DFT results

DFT-r2SCAN run on Hg3O(AsO4) (space group P21/c) finished: CBM effective mass = 0.86 m₀